| compound | functional | interlayer binding energy per unit area [meV Å⁻²] | separation between the two sheets [Å] | interfacial dipole shift [eV] |
|---|---|---|---|---|
| GeSe on ZrNI | r²SCAN+rVV10 | 16.95 | 3.543 | 0.119 |